1. CoAl35As36 (space group P-3m1): r2SCAN volume of the unit cell 1293 Å³, number of formula units Z 1, volume per atom 17.96 Å³
2. NiVF$_6$ (space group R-3, No. 148): r2SCAN (remark: not the ground state) volume of the unit cell (hexagonal axes, 24 atoms) 284.4 Å³
3. La3Si2 (space group P4/mbm): r2SCAN volume of the unit cell (Z = 2) 282.4 Å³
4. HfPtGe (space group Pnma): HSE12s volume of the unit cell (Z = 4) 200.9 Å³
5. Ba$_2$SiO$_4$ (barium orthosilicate) (space group P2$_1$/m, No. 11): r2SCAN volume of the unit cell 247.4 Å³, number of formula units Z 2, volume per atom 17.67 Å³
6. LuBiO$_4$ (space group C2/c, No. 15): r2SCAN volume of the unit cell 305.3 Å³, number of atoms in the cell 24, volume per atom 12.72 Å³
7. La$_2$HgS$_4$ (space group I-42d, No. 122): r2SCAN volume of the unit cell 800.0 Å³, number of atoms in the cell 28
8. Bi$_2$O$_2$Se (bismuth oxyselenide) (space group I4/mmm, No. 139): LDA volume of the unit cell (Z = 2) 181.3 Å³, volume per atom 18.13 Å³
9. Na$_2$GeO$_3$ (sodium germanate) (space group P3$_1$, No. 144): PBEsol volume of the unit cell (Z = 3) 253.6 Å³, volume per atom 14.09 Å³
10. Li2Au5 (space group C2/m): PET-OMAD-S (machine-learned potential) volume of the unit cell (14 atoms) 222.7 Å³
11. NaTaVCo2Sb3 (space group P3m1): r2SCAN volume of the unit cell 161.7 Å³, number of formula units Z 1
12. VHfS4 (space group P2/m): PBE+D3(BJ) volume of the unit cell (Z = 1) 113.0 Å³, volume per atom 18.83 Å³